{"compound": "cubic lanthanum titanium trioxide", "space_group": "Pm-3m, no. 221", "method": "PBE", "N(E) within ~0.4 eV of EF [states/eV per atom]": 0.459}